According to r²SCAN+rVV10, KMgInSb₂ (space group I4̄m2) has a unit cell volume of 319.4 Å³ and a number of formula units Z of 2.
According to r2SCAN meta-GGA, MgCd4S2Se3 (space group R3m) has a unit cell volume (hexagonal axes) of 806.8 Å³ and a number of atoms in the cell of 30.
At the r²SCANh level, CdSnP₂ chalcopyrite shows a unit cell volume of 405.6 Å³, a number of atoms in the cell of 16 and a volume per atom of 25.35 Å³.
According to r2SCAN meta-GGA, Zr₅Ru₆Sn (space group Immm) has a unit cell volume (24 atoms) of 411.4 Å³ and a volume per atom of 17.14 Å³.
At the PBE+D3(BJ) level, ZnTeCl (space group P2₁/m) (remark: doubtful: it relaxed to a cell whose proportions differ from the given one's by over 8%) shows a unit cell volume (6 atoms) of 161.3 Å³.
At the PET-OMAD-S (machine-learned potential) level, Ca2Zn3Ge (space group Pmc21) shows a unit cell volume of 239.1 Å³ and a number of formula units Z of 2.
At the r2SCAN meta-GGA level, BaHAt (space group P4/nmm) shows a unit cell volume (6 atoms) of 186.0 Å³.
At the DFT (PBEsol) level, Ba₃SSe₂ (space group Immm) shows a unit cell volume of 409.4 Å³ and a number of formula units Z of 2.
At the vdW-DF2 level, geversite (PtSb₂) shows a unit cell volume (12 atoms) of 316.6 Å³ and a volume per atom of 26.38 Å³.
According to DFT (PBE), rutile SnO₂ has a unit cell volume of 77.30 Å³, a number of atoms in the cell of 6 and a volume per atom of 12.88 Å³.
According to DFT (PBEsol), Ti₃NbIn₂N₂ (space group P3m1) has a unit cell volume (Z = 1) of 114.5 Å³.
According to r²SCAN+rVV10, ScGa2CrSe6 (space group P3m1) has a unit cell volume of 234.1 Å³ and a number of atoms in the cell of 10.
At the DFT-LDA level, AlV (space group P4/mmm) shows a unit cell volume (Z = 1) of 27.10 Å³.
At the SevenNet-0 (machine-learned potential) level, SrAgCl₆ (space group R3̄m) shows a unit cell volume (hexagonal axes, 24 atoms) of 701.4 Å³.
At the r2SCAN meta-GGA level, Cs₂SrZnBi₂ (space group P4̄m2) shows a unit cell volume (Z = 1) of 255.2 Å³.
At the rev-vdW-DF2 level, CdSn₂₇O₄₂ (space group R3) shows a unit cell volume (hexagonal axes, 210 atoms) of 3612 Å³.